First-principles data

| Formula | Symmetry | Case | Theory | Result |
|---|---|---|---|---|
| hafnium oxysulfide | P213, No. 198 | - | hybrid DFT (HSE06) | theoretical smallest direct band-gap energy Eg,dir 4.78 eV |
| BrHgK | P4/nmm, No. 129 | - | hybrid DFT (HSE06) | theoretical smallest direct band-gap energy Eg,dir 4.32 eV; density 3.44 g/cm3 |
| ordered LiBr0.75Cl0.25 | I-42m, No. 121 | - | hybrid DFT (HSE06) | theoretical smallest direct band-gap energy Eg,dir 6.39 eV |
| As2CuIn3Se2 | Pm, No. 6 | - | hybrid DFT (HSE06) | theoretical smallest direct band-gap energy Eg,dir 0.37 eV |
| AcPSe3Th | P21/m, No. 11 | - | hybrid DFT (HSE06) | theoretical smallest direct band-gap energy Eg,dir 0.45 eV |
| Ag3KTe4Ti | P-43m, No. 215 | - | hybrid DFT (HSE06) | theoretical smallest direct band-gap energy Eg,dir 2.24 eV |
| NaNbN2 | R-3m | - | hybrid DFT (HSE06) | theoretical smallest direct band-gap energy Eg,dir 2.27 eV; density 5.05 g/cm3 |
| Ca3MgO4 | C2/m, No. 12 | spin polarisation off | r2SCAN+U | theoretical smallest direct band-gap energy Eg,dir 4.67 eV |